When In in #166 is calculated with DFT-PBEsol, the unit cell volume (hexagonal axes) is 230.4 Å³ and the number of atoms in the cell is 9.

We ran r²SCAN+rVV10 on InZrSe₂ in #166 and found that its unit cell volume (hexagonal axes) is 307.3 Å³ and its number of atoms in the cell is 12.

We ran DFT (r2SCAN) on Ti₂NbSi₂ in #127 and found that its unit cell volume is 153.5 Å³ and its number of formula units Z is 2.

We ran r²SCAN+rVV10 on InTaS₃I in #11 and found that its unit cell volume (Z = 2) is 300.2 Å³.

When Pd₂Se₃ in #60 is calculated with PET-OMAD-S (machine-learned potential), the unit cell volume (Z = 4) is 381.6 Å³ and the volume per atom is 19.08 Å³.

When Ag₂GeTe₃ in #8 is calculated with SevenNet-l3i5 (machine-learned potential), the unit cell volume is 387.9 Å³, the number of atoms in the cell is 12 and the volume per atom is 32.33 Å³.

When Mg₃TaTi₂Os₆ in #65 is calculated with DFT (r2SCAN), the unit cell volume (Z = 2) is 360.8 Å³.

When RbKPtTe₂ in #44 is calculated with hybrid DFT (HSE06), the unit cell volume is 343.9 Å³, the number of atoms in the cell is 10 and the volume per atom is 34.39 Å³.

When Pb₅SSe₂Te₂ in #71 is calculated with DFT (r2SCAN), the unit cell volume is 621.4 Å³, the number of formula units Z is 2 and the volume per atom is 31.07 Å³.

When CaIrAlGa5 in P4mm is calculated with DFT (r2SCAN), the unit cell volume is 151.1 Å³ and the number of atoms in the cell is 8.

We ran DFT (r2SCAN) on La₂Pd₂Al₃GaGe₂ in #5 and found that its unit cell volume (20 atoms) is 393.1 Å³.

When pyrite IrO₂ is calculated with rVV10, the unit cell volume is 123.1 Å³, the number of formula units Z is 4 and the volume per atom is 10.25 Å³.

We ran r²SCAN+rVV10 on CsKV₂Cl₆ in #59 and found that its unit cell volume is 504.6 Å³ and its number of formula units Z is 2.

When NaAgGa₂Te₄ in #82 is calculated with MACE-MPA-0 (machine-learned potential), the unit cell volume (Z = 2) is 537.2 Å³.

When ReTe₂ in #205 is calculated with DFT (LDA), the unit cell volume (12 atoms) is 264.5 Å³.

When AuCuS in #63 is calculated with DFT-PBEsol, the unit cell volume is 214.5 Å³ and the number of atoms in the cell is 12.

When MoCdInF₆ in #149 is calculated with MS-PBEl, the unit cell volume is 175.2 Å³ and the number of formula units Z is 1.

When Co2Pd2SiGe in P3m1 is calculated with DFT-PBEsol, the unit cell volume (6 atoms) is 76.52 Å³.

When FrRbK2Br2Cl2 in P2/m is calculated with PET-MAD-S 1.6 (machine-learned potential), the unit cell volume (8 atoms) is 310.8 Å³ and the volume per atom is 38.85 Å³.

We ran DFT-PBEsol on GeTiO₄ in #65 and found that its unit cell volume (12 atoms) is 119.1 Å³.

When LiOs₂O₂Br₄ in #8 is calculated with optB86b-vdW, the unit cell volume (18 atoms) is 357.8 Å³.

When Na2GeO2Te in P21 is calculated with DFT (r2SCAN), the unit cell volume is 260.3 Å³ and the number of formula units Z is 2.

We ran r²SCAN+rVV10 on GeBr₄ in #217 and found that its unit cell volume (10 atoms) is 392.4 Å³ and its volume per atom is 39.24 Å³.

When Mn2Te3O8 in C2/c is calculated with hybrid DFT (HSE06), the unit cell volume (Z = 4) is 832.5 Å³.

When RbAu₃S₂ in #12 is calculated with PET-MAD-S 1.6 (machine-learned potential), the unit cell volume (24 atoms) is 682.2 Å³.

We ran DFT-PBEsol on BaHfSb₂O₈ in #164 and found that its unit cell volume is 212.2 Å³ and its number of atoms in the cell is 12.

When SrInAlSe4 in P4/nbm is calculated with DFT (r2SCAN), the unit cell volume (Z = 2) is 405.8 Å³.

We ran hybrid DFT (HSE06) on KNa₂Au₃SbAs in #160 and found that its unit cell volume (hexagonal axes, 24 atoms) is 621.1 Å³.

We ran SG4 on Sc₄TiNi₅ in #123 and found that its unit cell volume is 149.3 Å³ and its number of atoms in the cell is 10.

We ran r²SCAN+U+rVV10 on Ni₂ZrRuCl₁₂ in #7 and found that its unit cell volume (32 atoms) is 739.5 Å³.

We ran hybrid DFT (HSE06) on CoNi₂Al₈ in #2 and found that its unit cell volume (Z = 1) is 163.1 Å³ and its volume per atom is 14.83 Å³.

When Nb₆C₅H in #12 is calculated with DFT (r2SCAN), the unit cell volume is 268.8 Å³ and the number of formula units Z is 2.